## EuBi2 (Cmcm, No. 63)
r²SCAN+rVV10 results
magnetic moment per atom: 0.00 Bohr magnetons per atom